DFT results

Sr2SeTe in R-3m, #166
functional: AFQMC
cohesive energy: 4.253 eV/atom

NiRuIr6 in P4/mmm
functional: r²SCAN
cohesive energy: 6.71 eV/atom
mass density: 19.82 g cm⁻³

Na3UGe2Se6 in C2/m, #12
functional: r2SCAN+rVV10
cohesive energy: 3.83 eV/atom
mass density: 5.28 g cm⁻³
SOC-corrected formation energy: -1.025 eV/atom